First-principles data

With PET-OMat-S (machine-learned potential), we obtain for CaSe2 (space group I4/mcm, #140) a cell volume (12 atoms) of 300.3 Å³ and a volume per atom of 25.02 Å³.

Calculations on PbSn2Ni3 (space group R32, #155) with r2SCAN+rVV10 yield a conventional cell volume (hexagonal axes, 36 atoms) of 623.8 Å³ and a volume per atom of 17.33 Å³.

With SevenNet-0 (machine-learned potential), we obtain for Sn2Mg2SiGeO10 (space group Cm, #8) a cell volume of 382.1 Å³ and a number of formula units Z of 2.

Calculations on ZrPu3Na4S8 (space group R-3m, #166) with DFT (r2SCAN) yield a volume of the conventional unit cell (hexagonal axes, Z = 3) of 1101 Å³ and a volume per atom of 22.93 Å³.

With DFT (r2SCAN), we obtain for AgPtMg6 (space group I4/mmm, #139) a cell volume V of 307.1 Å³ and a number of atoms in the cell of 16.

Calculations on AlInCu2S4 (space group I-4, #82) with PET-OMat-S (machine-learned potential) yield a unit-cell volume of 322.4 Å³ and a number of formula units Z of 2.

Calculations on ordered LiTa0.5Nb0.5O3 (space group R3, #146) with WC yield a volume of the unit cell (hexagonal axes, 30 atoms) of 335.7 Å³ and a volume per atom of 11.19 Å³.

With DFT (LDA), we obtain for Pt2TiMg (space group P4/mmm, #123) a unit-cell volume (4 atoms) of 59.51 Å³ and a volume per atom of 14.88 Å³.

With DFT (r2SCAN), we obtain for CuNi9Fe2 (space group P4/mmm, #123) a unit-cell volume (12 atoms) of 129.5 Å³.

Calculations on BaLi2Na2P2 (space group R-3m, #166) with DFT (PBEsol) yield a conventional cell volume (hexagonal axes) of 458.5 Å³ and a number of atoms in the cell of 21.

With MACE-MPA-0 (machine-learned potential), we obtain for NbGaO4 (space group P-1, #2) a unit cell volume (Z = 2) of 156.2 Å³.

With r2SCAN+U, we obtain for CrKO2 (space group P6_3/mmc, #194) a cell volume V of 95.84 Å³, a number of formula units Z of 2 and a volume per atom of 11.98 Å³.